Computed values

Calculations on ordered MgSe0.5S0.5 (I-42d) with HSE06 yield a unit cell volume of 392.0 Å³ and a number of atoms in the cell of 16. With PBE, we obtain for lithium tin trichloride (R-3) a unit cell volume (hexagonal axes) of 790.2 Å³ and a number of formula units Z of 6. With r2SCAN+rVV10, we obtain for MgHBr (Pbca) a volume of the unit cell (24 atoms) of 445.2 Å³. With r2SCAN+rVV10, we obtain for RuO3 (P21) a unit cell volume of 117.1 Å³ and a number of atoms in the cell of 8. Calculations on Cs2TlScBr6 (Fm-3m) with r2SCAN+rVV10 yield a unit cell volume of 1512 Å³, a number of atoms in the cell of 40 and a volume per atom of 37.80 Å³. With Stillinger-Weber (force field), we obtain for Cd5STe4 (R3m) a cell volume V (hexagonal axes) of 959.9 Å³ and a number of formula units Z of 3. With SevenNet-0 (machine-learned potential), we obtain for lanthanum diantimonide (P21/c) (remark: doubtful) a conventional cell volume of 369.0 Å³ and a number of atoms in the cell of 12. With r²SCAN, we obtain for CaAg3In3 (Pmmn) a cell volume V of 322.8 Å³, a number of formula units Z of 2 and a volume per atom of 23.06 Å³. Calculations on NiAs-type barium oxide with r²SCAN yield a unit cell volume (Z = 2) of 84.60 Å³. Calculations on Sc5Ta4S (I4/mmm) with HSE06 yield a unit-cell volume of 422.2 Å³, a number of atoms in the cell of 20 and a volume per atom of 21.11 Å³. With rVV10, we obtain for ordered NiTe0.25S0.75 (Pm) a unit cell volume of 143.7 Å³, a number of atoms in the cell of 8 and a volume per atom of 17.97 Å³. Calculations on YPtSiGe (Amm2) with PBEsol yield a unit cell volume of 590.9 Å³ and a number of atoms in the cell of 32. Calculations on La2Sc (Cmcm) with HSE06 yield a cell volume V (12 atoms) of 407.6 Å³. With r²SCAN, we obtain for TiCoGe (P4/nmm) a volume of the unit cell (6 atoms) of 84.24 Å³. Calculations on ordered ZnSnP1.5As0.5 (C2) with PBE yield a cell volume of 387.7 Å³, a number of atoms in the cell of 16 and a volume per atom of 24.23 Å³. With r2SCAN+rVV10, we obtain for Rb2Ac2NpS6 (C2/m) a volume of the unit cell of 737.2 Å³ and a number of formula units Z of 2. With PET-OMAD-S (machine-learned potential), we obtain for CuPt-ordered Ga2PAs a unit-cell volume (hexagonal axes) of 256.5 Å³ and a number of formula units Z of 3. With r²SCAN, we obtain for Ni3InSn2 (P6/mmm) a conventional cell volume of 102.0 Å³ and a number of formula units Z of 1. Calculations on zinc-blende aluminum phosphide (F-43m) with PBE+D3(BJ) yield a unit-cell volume of 161.9 Å³, a number of formula units Z of 4 and a volume per atom of 20.23 Å³. Calculations on Ga2Si2As2TeSe (P3m1) with vdW-DF3-opt2 yield a unit cell volume of 200.9 Å³ and a number of formula units Z of 1. Calculations on WCo3PtPd3 (P-4m2) with PBEsol yield a volume of the unit cell of 104.9 Å³ and a number of formula units Z of 1. Calculations on Ge3Si3C2 (Pmm2) with r2SCAN+SOC yield a unit cell volume of 126.7 Å³, a number of formula units Z of 1 and a volume per atom of 15.84 Å³. With PBE, we obtain for cobalt disilicide (I4/mmm) a unit cell volume of 72.21 Å³ and a number of formula units Z of 2. Calculations on BaMnPF (P4/nmm) with r²SCAN yield a volume of the unit cell of 165.3 Å³, a number of atoms in the cell of 8 and a volume per atom of 20.66 Å³.